Simulation summary

intermetallic BaMg2Cu3 (#123) by PBEsol -> mean density of states in a window of roughly ±0.2 eV centred on E_F 0.485 states/eV per atom, polycrystalline shear modulus in the Voigt-Reuss-Hill approximation 24.97 GPa, modulus of elasticity (Hill average) 64.48 GPa, C11 65.24 GPa, C12 39.46 GPa, C13 38.87 GPa
barium silver gallium germanide BaAg2GaGe (#107) by LDA -> mean density of states in a window of roughly ±0.2 eV centred on E_F 0.398 states/eV per atom
BaMgAg2Al (I-4m2), -1% uniaxial strain along [110] by PBEsol -> mean density of states in a window of roughly ±0.2 eV centred on E_F 0.562 states/eV per atom, E_strain 0.227 meV per atom, σ (uniaxial, tension positive) -0.373 GPa
intermetallic Cu7Tl (#225) by LDA -> mean density of states in a window of roughly ±0.2 eV centred on E_F 0.234 states/eV per atom
barium silver arsenide BaAg2As2 (#139), P = 2 GPa by TM -> mean density of states in a window of roughly ±0.2 eV centred on E_F 0.394 states/eV per atom
intermetallic Mg3PtAu2 (101) surface (#123), 12.1 Å slab by PBEsol (remark: doubtful) -> mean density of states in a window of roughly ±0.2 eV centred on E_F 0.322 states/eV per atom
TeSe (#194) by HSE06 -> mean density of states in a window of roughly ±0.2 eV centred on E_F 0.558 states/eV per atom, ⟨v_F⟩ 8.763 10⁵ m/s
intermetallic LaYRu4 (#216) by WC -> mean density of states in a window of roughly ±0.2 eV centred on E_F 1.295 states/eV per atom
CoNi2Li (P4/mmm), on the lattice of CoNi2Zn by PBEsol -> mean density of states in a window of roughly ±0.2 eV centred on E_F 0.772 states/eV per atom, ⟨v_F⟩ 3.249 10⁵ m/s, spin polarization P close to the Fermi level -60.12 %, maximum site-projected spin moment 1.639 μB, magnetocrystalline anisotropy energy (positive for an easy axis) 0.010 meV per atom, volumetric magnetocrystalline anisotropy K_mc (positive for easy axis, negative for easy plane) 0.153 MJ/m³
intermetallic Fe2Pt3Ni2 (#8) by LDA -> mean density of states in a window of roughly ±0.2 eV centred on E_F 1.145 states/eV per atom, spin polarization P close to the Fermi level -36.76 %, maximum site-projected spin moment 2.766 μB
Sb2Ga2SSe5 (#164) by r²SCAN+D3(BJ) -> mean density of states in a window of roughly ±0.2 eV centred on E_F 0.135 states/eV per atom
V3SnN (Pm-3m) by HSE12s -> mean density of states in a window of roughly ±0.2 eV centred on E_F 0.747 states/eV per atom, polycrystalline shear modulus in the Voigt-Reuss-Hill approximation 81.29 GPa, modulus of elasticity (Hill average) 217.7 GPa, C11 368.7 GPa, C12 154.0 GPa, C44 67.41 GPa
tantalum tungsten molybdenum nitride TaWMo2N4 (#164) by LDA -> mean density of states in a window of roughly ±0.2 eV centred on E_F 0.328 states/eV per atom
Ge2S2SeTe (#6) by rev-vdW-DF2 -> mean density of states in a window of roughly ±0.2 eV centred on E_F 0.330 states/eV per atom
TiRhAl2 (P4/mmm), on the lattice of TiAgAl2 by PBEsol -> mean density of states in a window of roughly ±0.2 eV centred on E_F 0.679 states/eV per atom, ⟨v_F⟩ 3.517 10⁵ m/s
intermetallic BaPdGa6 (#123), -1% isotropic strain within the (001) plane by MS2 (remark: doubtful) -> mean density of states in a window of roughly ±0.2 eV centred on E_F 0.330 states/eV per atom